GdCd7Zn8AsTe7Se8 [R3m, No. 160] by r²SCAN+rVV10 (remark: the magnetic order is undecided) -> magnetic moment per atom 0.22 μB/atom
potassium silver selenide (KAgSe) [Cmcm, No. 63] by r²SCAN+rVV10 -> magnetic moment per atom 0.00 μB/atom
Sr3MnGe4As2 [P-3m1, No. 164] by r²SCAN -> magnetic moment per atom 0.00 μB/atom
Li-Pt-In compound Li2PtIn [F-43m, No. 216] by r²SCAN -> magnetic moment per atom 0.00 μB/atom
magnesium iron boride (MgFeB4) [Cmmm, No. 65] by r²SCAN -> magnetic moment per atom 0.00 μB/atom
FeV2InN [P4/mmm], spins parallel by PBEsol+SOC -> magnetic moment per atom 0.36 μB/atom
MnAl (manganese aluminum) [Pm-3m, No. 221] by r²SCAN -> magnetic moment per atom 1.60 μB/atom
CsBaTa3Ru8In2Sn5 [P-4m2, No. 115] by r²SCAN+rVV10 (remark: the magnetic order is undecided) -> magnetic moment per atom 0.01 μB/atom
La3EuO4Cl4 [Pmm2, No. 25] by r²SCAN -> magnetic moment per atom 0.50 μB/atom
cesium nickel neptunium selenide (CsNiNpSe3) [P21/m, No. 11] by r²SCAN+rVV10 -> magnetic moment per atom 0.00 μB/atom
CuAt [F-43m, No. 216] by HSE06+D3 -> magnetic moment per atom 0.00 μB/atom
ZnGeSiO5 [R3m, No. 160] by r²SCAN -> magnetic moment per atom 0.00 μB/atom
CaRhTeO6 [P-31c, No. 163] by r²SCAN -> magnetic moment per atom 0.11 μB/atom
EuAl2Si2O8 [P-3c1] by r²SCAN -> magnetic moment per atom 0.54 μB/atom
gadolinium nickel carbide (Gd4Ni13C4) [Cmmm, No. 65] by r²SCAN -> magnetic moment per atom 1.30 μB/atom
spinel cadmium chromium sulfide [Fd-3m, No. 227] by optB86b-vdW -> magnetic moment per atom 0.86 μB/atom [experimental value: saturation moment per atom = 0.86 μB (spinel)]
yttrium hafnium zirconium nitride (YHfZr2N4) [R3m, No. 160] by r²SCAN -> magnetic moment per atom 0.00 μB/atom
C14H28CoN2O16P4 [P-1] by r²SCAN+rVV10 -> magnetic moment per atom 0.05 μB/atom
SiSF2 [Amm2] by r²SCAN+rVV10 -> magnetic moment per atom 0.00 μB/atom
AlB2-type chromium diboride by BLYP (remark: in its own antiferromagnetic order) -> magnetic moment per atom 0.00 μB/atom
titanium nickel boride (Ti2NiB2) [Cmmm, No. 65] by r²SCAN (remark: the magnetic order is undecided) -> magnetic moment per atom 0.00 μB/atom
Zr-Pd-Pt compound ZrPd4Pt [Cmmm, No. 65] by r²SCAN -> magnetic moment per atom 0.00 μB/atom
KSn6Ge24MoTe32 [R3m, No. 160] by r²SCAN+rVV10 (remark: the magnetic order is undecided) -> magnetic moment per atom 0.05 μB/atom
Fe7Co16BeSn7P [I4mm, No. 107] by r²SCAN -> magnetic moment per atom 1.34 μB/atom